Calculated properties

| Formula | Symmetry | Case | Functional | Remark | Result |
|---|---|---|---|---|---|
| BaCaGa4O8 | Imm2 | K on Ba's site | r2SCAN with HSE06 band edges | further charges may be stable | zero phonon line (electron capture at charge 0) 3.57 eV; relaxation energy (electron capture at charge 0) 1.58 eV; mean phonon energy (electron capture at charge 0) 49 meV; lower bound on the Huang Rhys factor (electron capture at charge 0) 32.5; classical barrier to nonradiative capture (electron capture at charge 0) 0.63 eV; emission peak if radiative (electron capture at charge 0) 1.99 eV |
| orthorhombic BaCaV2O7 | Pnma | - | DFT (r2SCAN) | - | hole mass (along b) 2.2 m_e; hole mass (along c) 9.3 m_e; hole mass (along a) 9.7 m_e |
| orthorhombic CaCuScTe3 | Cmcm | - | r2SCAN+rVV10 | - | quadrupole coupling size (Cu) 3.66 MHz; highest NQR line (Cu) 1.83 MHz; field gradient Vzz (Sc) 0.80 ×10²¹ V/m²; field gradient's asymmetry (Sc) 0.95; quadrupole coupling size (Sc) 4.25 MHz; highest NQR line (Sc) 0.821 MHz |
| orthorhombic CeRu2Al10 | Cmcm | - | DFT (r2SCAN) | - | net magnetic moment 0.0 μB/atom |